Simulation summary

compound & space group & case & theory & remark & result \\
\hline
CrFe2S4 & P-1 & - & r2SCAN meta-GGA & - & magnetic moment 0.4 μB per atom \\
RbTaF6 & Fm-3m & +1% strain applied along the [001] axis & r2SCAN+D3(BJ)-ATM & - & static dielectric constant 3 \\
MgHf2Ir3 & P4/mmm & - & DFT (PBEsol) & without LO-TO splitting & highest zone-center phonon 326 cm⁻¹ \\
Ti2CuSn & P4/mmm & - & r2SCAN meta-GGA & - & nearest neighbours (Cu–Sn) 2.82 Å; nearest neighbours (Ti–Ti) 2.82 Å \\
B2NP & P-4m2 & -2% strain applied along the [001] axis & r2SCAN meta-GGA & - & energy relative to the unstrained cell 5.341 meV/atom; uniaxial stress, positive in tension -9.514 GPa \\
InAl3As4 & Amm2 & - & AFQMC & - & cohesive energy 3.683 eV/atom \\
amorphous Zr0.57La0.33Y0.1O1.78 & - & - & r2SCAN+rVV10 & a learned potential made the glass & density 5.724 g/cm³; Young's modulus 112.117 GPa; mean coordination of the cations 6.569; mean bond length 2.270 Å; formation energy -3.737 eV/atom \\
Al3BC & P63mc & - & r2SCAN meta-GGA & - & shear modulus 131 GPa; Young's modulus 305 GPa \\
Ba2GeSb4S10 & P42/mbc & Sb vacancy, site 8h at 0.13 0.41 0 & r2SCAN+rVV10 with HSE06 band edges & further charges may be stable & transition level above valence band (+1/-1) 0.94 eV; transition level below conduction band (+1/-1) 0.92 eV; transition level above valence band (-1/-3) 1.07 eV; transition level below conduction band (-1/-3) 0.79 eV \\
LaNbNi2Sn2 & Pmn21 & - & r2SCAN meta-GGA & - & mean Bader charge (La) 1.37 e; mean Bader charge (Nb) 1.14 e; mean Bader charge (Ni) -0.89 e; mean Bader charge (Sn) -0.37 e \\
BaSrAu2Bi2 & P-3m1 & - & r2SCAN+rVV10 & - & permittivity at 633 nm (ε1) 17; permittivity at 633 nm (ε2) 23 \\
C14H12O8S & P-1 & - & r2SCAN+rVV10 & - & energy above hull 282 meV/atom; cohesive energy 5.01 eV/atom; density 1.78 g/cm³ \\